First-principles data

r2SCAN+rVV10 run on Al(110)/1L-HfSe₂ finished: unrelaxed separation energy per unit area = 0.638 J/m², out-of-plane spacing between the 2D layer and the electrode = 2.58 Å, WF of the contact = 4.09 eV
r2SCAN+rVV10 run on Mo(111)/1L-WS₂ finished: unrelaxed separation energy per unit area = 1.55 J/m², out-of-plane spacing between the 2D layer and the electrode = 2.00 Å, WF of the contact = 4.00 eV, ΔE_vac on adding the sheet = 0.478 eV
r2SCAN+rVV10 run on Pt₃Sn(111)/1L-SnS (remark: the sheet didn't stay whole) finished: unrelaxed separation energy per unit area = 1.846 J/m², out-of-plane spacing between the 2D layer and the electrode = 2.455 Å, WF of the contact = 5.211 eV, ΔE_vac on adding the sheet = -0.978 eV
r2SCAN+rVV10 run on V(110)/1L-WS₂ finished: unrelaxed separation energy per unit area = 1.898 J/m², out-of-plane spacing between the 2D layer and the electrode = 2.103 Å, WF of the contact = 4.942 eV, ΔE_vac on adding the sheet = -0.337 eV